Computed values

Crystal	Space group	Method	E_form [eV per atom]
Pt7CrN16	R-3	DFT (r2SCAN)	0.30